triclinic C22H46N6S2 (space group No. 2) | r2SCAN+rVV10 | NN H–N separation: 1.02 Å | NN C–H separation: 1.09 Å | NN C–N separation: 1.34 Å | NN C–S separation: 1.70 Å
monoclinic mercurous nitrate (HgNO3) (space group No. 4) | r2SCAN+rVV10 | NN N–O separation: 1.22 Å | NN Hg–O separation: 2.21 Å
orthorhombic EuNiIn4 (space group No. 63) | DFT (r2SCAN) | NN Ni–In separation: 2.53 Å | NN In–In separation: 2.91 Å | NN Eu–In separation: 3.30 Å
trigonal SrErNpO6 (space group No. 163) | DFT (r2SCAN) | NN Np–O separation: 2.01 Å | NN Er–O separation: 2.23 Å | NN Sr–O separation: 2.56 Å
orthorhombic KBa2F6 (space group No. 71) | DFT (r2SCAN) | NN Ba–F separation: 2.66 Å | NN K–F separation: 2.71 Å
trigonal TlNiCoCl6 (space group No. 149) | r2SCAN+U+rVV10 | NN Co–Cl separation: 2.28 Å | NN Ni–Cl separation: 2.39 Å | NN Tl–Cl separation: 3.12 Å
monoclinic C5H4ClNO3S (space group No. 14) | r2SCAN+rVV10 | NN H–N separation: 1.04 Å | NN C–H separation: 1.08 Å | NN C–C separation: 1.38 Å | NN O–S separation: 1.45 Å | NN C–Cl separation: 1.71 Å
orthorhombic La2MnIr2 (space group No. 71) | DFT (r2SCAN) | NN Mn–Ir separation: 2.60 Å | NN La–Ir separation: 3.06 Å
Ta2O5 (space group P2/m) | DFT (r2SCAN) | NN Ta–O separation: 1.87 Å
rhombohedral BaPb2Ti2O7 (space group No. 155) | DFT (r2SCAN) | NN Ti–O separation: 1.81 Å | NN Pb–O separation: 2.23 Å | NN Ba–O separation: 2.75 Å
rhombohedral Cs4Rb3TlI8 (space group No. 166) | r2SCAN+rVV10 | NN Tl–I separation: 3.58 Å | NN Rb–I separation: 3.64 Å | NN Cs–I separation: 3.80 Å
tetragonal Rb2ScSi4O10F (space group No. 87) | DFT (r2SCAN) | NN Si–O separation: 1.58 Å | NN Sc–F separation: 2.02 Å | NN Rb–O separation: 2.92 Å
monoclinic NaCuMgSe2 (space group No. 13) | DFT (r2SCAN) | NN Cu–Se separation: 2.24 Å | NN Mg–Se separation: 2.63 Å | NN Na–Se separation: 2.96 Å
tetragonal NaBa4Ga2B8O18Br3 (space group No. 102) | DFT (r2SCAN) | NN B–O separation: 1.36 Å | NN Ga–O separation: 1.83 Å | NN Na–O separation: 2.52 Å | NN Ba–O separation: 2.79 Å | NN Na–Br separation: 2.88 Å | NN Ba–Br separation: 3.21 Å
orthorhombic cadmium pyroniobate (Cd2Nb2O7) (space group No. 46) | DFT (r2SCAN) | NN Nb–O separation: 1.89 Å | NN Cd–O separation: 2.25 Å
orthorhombic Y2FeNi (space group No. 38) | DFT (r2SCAN) | NN Fe–Ni separation: 2.32 Å | NN Y–Fe separation: 2.96 Å